When a neutral v(Nb) center in Nb3TiS6 [P6_322] (under Nb-rich growth conditions, 2a site at x = 0, y = 0, z = 0) is calculated with DFT (r2SCAN), the formation energy before relaxation is 4.95 eV.